Calculated properties

DFT (r2SCAN) gives ReWCr10 (#2) (+3% biaxial strain in the (001) plane) a maximum distance from Re to its first-shell neighbors of 2.980 Å and a relative change in the (001) interplanar spacing of -2.249 %.